DFT results

[r²SCAN] Co1 H6 Rb4 (space group Im-3m, #229): absorption of a small sphere in water (400 to 700 nm) = 2.8 μm²/μm³, absorption of a small sphere in water (700 to 1350 nm) = 16 μm²/μm³
[mBEEF] Al4 As3 Cd1 Sb1 Se1 (space group Pm, #6), +2.25% biaxial strain in the (100) plane, other dimensions held: computed smallest direct gap = 1.261 eV